K₂Co(HPO₃)₂·2H₂O [C2/m] by DFT-HSE06 -> calculated band gap 5.01 eV
C₁₈H₂₂MgO₁₄ [P1̄] by DFT-HSE06 -> calculated band gap 4.18 eV
PaFe₂AcO₈ [I4̄m2] by DFT-HSE06 -> calculated band gap 1.91 eV
SnTl₂Sb₂Se₆ [P3̄] by DFT-HSE06 -> calculated band gap 1.08 eV
Al₃₁TlGe₁₆Te₁₆ [P2] by HSEsol -> calculated band gap 1.53 eV
Co4Pt4Ni [I4/mmm] by DFT-PBEsol -> calculated band gap 0.00 eV
TaSnS₃ [Pnma] by DFT-HSE06 -> calculated band gap 0.00 eV
NpLa₂Tl₃Se₆ [C2/m] by DFT-HSE06 -> calculated band gap 2.00 eV
In2Te3Se2 [Cm] by G0W0 with spin-orbit coupling -> calculated band gap 1.91 eV
Al₃Ir₂NiZrSc₂ [Amm2] by DFT-r2SCAN -> calculated band gap 0.00 eV
WZrSr₂O₆ [P1̄] by DFT-HSE06 -> calculated band gap 0.70 eV
InLi₄O₂ [R3̄m], spin polarization neglected by DFT-r2SCAN -> calculated band gap 0.00 eV
Ag2ZrCl6 [R-3], (0001) surface, 11.7 Å film by HSE12s -> calculated band gap 4.22 eV
NpAuBaO₆ [C2] by DFT-HSE06 -> calculated band gap 2.55 eV
PdIrV [P6₃/mmc], at the lattice parameters of VIrCo by DFT (LDA) -> calculated band gap 0.00 eV
Be0.933V0.067Se [F-43m], random alloy by DFT-HSE06 -> calculated band gap 1.81 eV